Computed values

compound  symmetry  method  result
W₃NbS₇Se  No. 156  GFN1-xTB (tight binding)  cell volume 204.8 Å³; number of formula units Z 1
HfSe₂  No. 12  PET-OMat-S+D3(BJ) (machine-learned potential)  unit-cell volume (12 atoms) 295.2 Å³
In₂CdSe₄  No. 121  r2SCAN  unit cell volume 408.1 Å³; number of atoms in the cell 14; volume per atom 29.15 Å³
NiEuGe₃  No. 107  SevenNet-l3i5 (machine-learned potential)  unit-cell volume 188.7 Å³; number of atoms in the cell 10
SbFeO₃  No. 161  PET-OMat-S (machine-learned potential)  cell volume (hexagonal axes, Z = 6) 411.8 Å³
Al₃Ga₂Sb₅  No. 119  LDA  conventional cell volume 568.0 Å³; number of formula units Z 2
Au₂SiSe₃  No. 44  PBEsol  unit cell volume 284.3 Å³; number of atoms in the cell 12; volume per atom 23.69 Å³
CO₂  No. 15  LDA  unit cell volume (12 atoms) 146.8 Å³; volume per atom 12.24 Å³